Calculated properties

| Crystal | Space group | Method | Unit cell volume (Z = 4) [Å³] | Volume per atom [Å³] |
|---|---|---|---|---|
| GeC | P42/mnm | GFN1-xTB (tight binding) | 104.9 | 13.12 |